DFT results

Compound; Symmetry; Functional; Result
PbLaNi2S6 (lead lanthanum nickel sulfide); Fm-3m, #225; PBEsol; unit cell volume (40 atoms) 725.3 Å³
W2S3Se; P3m1, #156; r2SCAN+D3(BJ); "unit cell volume 111.4 Å³; number of atoms in the cell 6; volume per atom 18.57 Å³"